Simulation summary

With MACE-MPA-0 (machine-learned potential), we obtain for ordered TiTa<sub>0.5</sub>Nb<sub>0.5</sub>C<sub>2</sub> (No. 123) (remark: without LO-TO splitting) a highest phonon wavenumber at q = 0 (without LO–TO splitting) of 667 1/cm.
With HSEsol, we obtain for ordered CdTe<sub>0.5</sub>S<sub>0.5</sub> (No. 33) a cell volume per atom of 28.9 Å3/atom.